Computed values

B19 MoRh; r2SCAN meta-GGA; wavelength of the reflectance dip 690 nm; reflectance at the local minimum of the reflection spectrum 58 %
LiCoTiSe3 (P21/m); r2SCAN meta-GGA; formation enthalpy -1.0 eV per atom
NaC4 (C2/m); r2SCAN+rVV10; formation enthalpy 0.0 eV per atom
chalcopyrite CuInS2 (I-42d); r2SCAN meta-GGA; (s11 + s12) at T = 0 K 13.8 1/TPa; compliance coefficient S13 (0 K) -9.06 1/TPa; compliance coefficient S33 (0 K) 22.5 1/TPa
RbMgAlF6 (Imma); HSE06 hybrid DFT; calculated energy band gap 8.9 eV
Bi4As2S3 (P-3m1); r2SCAN+rVV10; energy of exfoliation 18.2 meV/Å^2; energy of exfoliation 30 meV atom⁻¹; single-layer ionization energy (IE) 6.03 eV
K2Mg2AsP (P4mm), K_Mg center, in the growth that favours it most; r2SCAN+rVV10 with HSE06 band edges (remark: further charges may be stable); defect formation energy E^f for a mid-gap Fermi level 1.45 eV
Ta-ended Ta2N(0001)–Ca(001) interface; r2SCAN+rVV10; work of separation 2.26 J/m^2; effective work of adhesion min(W_sep, 2γ_metal) 1.10 J/m^2; equilibrium contact angle 0 degrees; vertical distance across the interface 2.68 Å